Q: What does HSE06 give for CsPbBr3 in P4/mbm?
A: The unit cell volume is 413.1 Å³, the number of atoms in the cell is 10 and the volume per atom is 41.31 Å³.

Task: estimate the r²SCAN result for PbCdSn2Te4 in Pmmm.
Answer: conventional cell volume 254.6 Å³ and number of atoms in the cell 8

Q: What does HSE06 give for Be3BO4 in P-42m?
A: The unit cell volume (Z = 2) is 127.2 Å³ and the volume per atom is 7.950 Å³.

Task: estimate the LDA result for BaSc2B2O7 in R32.
Answer: unit cell volume (hexagonal axes) 610.9 Å³, number of atoms in the cell 36 and volume per atom 16.97 Å³

Q: What does r²SCAN give for Lu2O2Te in P-3m1?
A: The volume of the unit cell is 89.15 Å³ and the number of formula units Z is 1.

Q: What does GGA-PBE give for K6NiBi3Sb2 in Pmmn?
A: The cell volume V is 963.4 Å³ and the number of formula units Z is 2.

Task: estimate the GGA-PBEsol result for Mn5Fe6Si in Immm.
Answer: unit cell volume (Z = 2) 254.2 Å³

Q: What does GGA-PBEsol give for NbVW2 in Cmmm?
A: The unit cell volume (8 atoms) is 123.1 Å³.

Q: What does MACE-MPA-0+D3(BJ) (machine-learned potential) give for ordered MoSe1.75S0.25 in R3m?
A: The unit-cell volume (hexagonal axes) is 713.1 Å³ and the number of atoms in the cell is 36.

Task: estimate the PET-MAD-S 1.6 (machine-learned potential) result for WAs2 in C2/m.
Answer: volume of the conventional unit cell (12 atoms) 205.8 Å³

Task: estimate the r²SCAN result for Ta3W3Cr2 in Immm.
Answer: volume of the conventional unit cell 249.3 Å³ and number of atoms in the cell 16

Q: What does PBE+U give for GdLaCu4Sn4 in P4mm?
A: The volume of the conventional unit cell (Z = 1) is 214.6 Å³.

Task: estimate the LDA result for Heusler-type Mn3Si (remark: doubtful: the cell isn't fully relaxed).
Answer: conventional cell volume (Z = 4) 164.3 Å³

Q: What does r2SCAN+U give for FeRhO3 in R3c?
A: The cell volume (hexagonal axes, 30 atoms) is 311.7 Å³.

Task: estimate the r²SCAN result for LuYAl2O6 in Pmc21.
Answer: unit cell volume (Z = 2) 201.0 Å³

Task: estimate the r2SCAN+rVV10 result for Ni2GeTe5 in P63/mmc.
Answer: cell volume V (16 atoms) 380.8 Å³